DFT results

Crystal & Theory & Remark & Result \\
\hline
rhombohedral RbLaO₂ (0001) with a trigonal SnS₂ (0001) overlayer & r2SCAN+rVV10 & - & interfacial work of separation 0.432 J m⁻²; shortest film–substrate distance 3.53 Å; interface dipole 3.58 eV \\
NiAl (110) on top of N-terminated Ta₂N (0001) & r2SCAN+rVV10 & - & interfacial work of separation 2.24 J m⁻²; min(W_sep, 2γ_metal) 2.24 J m⁻²; Young–Dupré contact angle 83 deg; interface spacing 1.38 Å \\
C2/m In2Ge2O7(010) on I4/mmm Ca2ZnN2(001) & r2SCAN+rVV10 & - & interfacial work of separation 1.63 J m⁻²; shortest film–substrate distance 2.12 Å; interface dipole 2.23 eV \\
cubic BaNbO₃ (100) with an orthorhombic CuTe (001) overlayer & r2SCAN+rVV10 & - & interfacial work of separation 1.27 J m⁻²; shortest film–substrate distance 3.15 Å; contact potential difference 2.67 eV \\
tetragonal BaTiO₃ (210) with a tetragonal Ti₅Te₄ (110) overlayer & r2SCAN+rVV10 & this method failed a lab check: work of separation & interfacial work of separation 1.05 J m⁻² \\
cubic KTaO₃ (110) with a tetragonal CuInS₂ (110) overlayer & r2SCAN+rVV10 & - & interfacial work of separation 1.09 J m⁻²; shortest film–substrate distance 2.22 Å; interface dipole 0.838 eV \\
tetragonal InGaAs₂ (001) [zincblende (100)] with a hexagonal SrCuAs (101̄0) overlayer & r2SCAN+rVV10 & - & interfacial work of separation 1.12 J m⁻²; shortest film–substrate distance 2.35 Å; interface dipole -0.954 eV \\
tetragonal CuMnAs (001) with a TaN (101̄1) (P6̄2m) overlayer & r2SCAN+rVV10 & - & interfacial work of separation 3.07 J m⁻²; shortest film–substrate distance 1.89 Å; contact potential difference -0.656 eV \\
tetragonal CuInS₂ (110) with a rhombohedral RbSmS₂ (101̄1) overlayer & r2SCAN+rVV10 & - & interfacial work of separation 0.490 J m⁻²; shortest film–substrate distance 2.46 Å; interface dipole -1.55 eV \\
tetragonal PrSF (001) with a tetragonal TaP (103) overlayer & r2SCAN+rVV10 & this method failed a lab check: work of separation & interfacial work of separation 0.59 J m⁻² \\
tetragonal CdAs₂ (100) with an orthorhombic Ag₃PSe₄ (010) overlayer & r2SCAN+rVV10 & - & interfacial work of separation 0.43 J m⁻²; shortest film–substrate distance 2.49 Å; interface dipole -0.31 eV \\
monoclinic MoO₂ (010) with a cubic SrPd₂ (111) overlayer & r2SCAN+rVV10 & - & interfacial work of separation 1.85 J m⁻²; shortest film–substrate distance 2.11 Å; contact potential difference -3.25 eV \\
NaCl-type ThGe (100) with a TiSi₂ (010) (Cmcm) overlayer & r2SCAN+rVV10 & - & interfacial work of separation 2.15 J m⁻²; shortest film–substrate distance 2.40 Å; contact potential difference 0.400 eV \\
CuPd(110) on Y2Si2O7(110) (thortveitite structure) & r2SCAN+rVV10 & this method failed a lab check: a work of adhesion's change between two substrates & interfacial work of separation 1.10 J m⁻²; min(W_sep, 2γ_metal) 1.10 J m⁻²; Young–Dupré contact angle 116 deg \\
P312 SrGeTeO6(11-20) on P42/mnm TiO2(101) & r2SCAN+rVV10 & - & interfacial work of separation 1.63 J m⁻²; shortest film–substrate distance 1.88 Å; interface dipole -0.14 eV \\
tetragonal AlGaAs₂ (001) [zincblende (100)] with a tetragonal HfO₂ (001) overlayer & r2SCAN+rVV10 & - & interfacial work of separation 0.52 J m⁻²; shortest film–substrate distance 1.96 Å; interface dipole -0.52 eV \\
hexagonal CdSe (112̄0) with a tetragonal MnGa (110) overlayer & r2SCAN+rVV10 & this method failed a lab check: work of separation & interfacial work of separation 0.86 J m⁻² \\
P21/c MoO2(10-1) on Fm-3m Cu(100), fit 4 & r2SCAN+rVV10 & - & interfacial work of separation 1.43 J m⁻²; shortest film–substrate distance 1.87 Å; contact potential difference 0.230 eV \\
rock-salt NaI (100) with a cubic GaN (100) overlayer & r2SCAN+rVV10 & - & interfacial work of separation 1.16 J m⁻²; shortest film–substrate distance 2.38 Å; interface dipole -0.40 eV \\
rhombohedral Ba₂BiSbO₆ (112̄0) with a hexagonal LaGa₂ (101̄1) overlayer & r2SCAN+rVV10 & this method failed a lab check: work of separation & interfacial work of separation 1.93 J m⁻² \\
cubic RuSi (110) with a cubic InSb (110) overlayer & r2SCAN+rVV10 & - & interfacial work of separation 1.99 J m⁻²; shortest film–substrate distance 2.72 Å; interface dipole -1.18 eV \\
cubic PbSe (111) with a rhombohedral NiTiO₃ (0001) overlayer & r2SCAN+rVV10 & - & interfacial work of separation 0.82 J m⁻²; shortest film–substrate distance 2.44 Å; interface dipole 0.37 eV \\
orthorhombic La₃TaO₇ (110) with a rhombohedral RbYS₂ (0001) overlayer & r2SCAN+rVV10 & - & interfacial work of separation 1.66 J m⁻²; shortest film–substrate distance 2.56 Å; interface dipole -2.96 eV \\
P213 PtAl(100) on Im-3m W(100) & r2SCAN+rVV10 & - & interfacial work of separation 4.17 J m⁻²; shortest film–substrate distance 2.55 Å; contact potential difference 0.262 eV \\
Al3Sc(111) on HfSiO4(101) (zircon structure) & r2SCAN+rVV10 & this method failed its lab check & interfacial work of separation 1.03 J m⁻²; min(W_sep, 2γ_metal) 1.03 J m⁻²; Young–Dupré contact angle 108 deg \\
perovskite SrBiO₃ (011) with a tetragonal Pd₄Se (100) overlayer & r2SCAN+rVV10 & this method failed a lab check: work of separation & interfacial work of separation 1.52 J m⁻² \\
cubic BaTe (100) with a trigonal La₂O₂S (0001) overlayer, lattice match 2 & r2SCAN+rVV10 & - & interfacial work of separation 0.490 J m⁻²; shortest film–substrate distance 2.73 Å; interface dipole -0.337 eV \\
Fm-3m Au(111) on P-3m1 Ag2BaS2(0001) & r2SCAN+rVV10 & this method failed a lab check: work of separation & interfacial work of separation 1.17 J m⁻² \\
R3m BaTiO3(11-20) on P31c Si3N4(10-10) & r2SCAN+rVV10 & - & interfacial work of separation 2.75 J m⁻²; shortest film–substrate distance 1.67 Å; interface dipole -3.21 eV \\
orthorhombic BaSiO₃ (001) with a trigonal MgAl₂C₂ (0001) overlayer & r2SCAN+rVV10 & - & interfacial work of separation 0.85 J m⁻²; shortest film–substrate distance 1.90 Å; interface dipole 1.96 eV \\
P63/mmc Mg(0001) on Pnma CaSnO3(100) & r2SCAN+rVV10 & this method failed a lab check: work of separation & interfacial work of separation 2.38 J m⁻² \\
orthorhombic Sr₂SnS₄ (010) with a tetragonal RuIn₃ (101) overlayer & r2SCAN+rVV10 & - & interfacial work of separation 0.925 J m⁻²; shortest film–substrate distance 2.47 Å; interface dipole 1.63 eV \\